Computed values

* Si$_{4}$TaTi [C2/m, monoclinic]: MACE-MPA-0 (machine-learned potential) cell volume V 347.1 Å³, number of formula units Z 4, volume per atom 14.46 Å³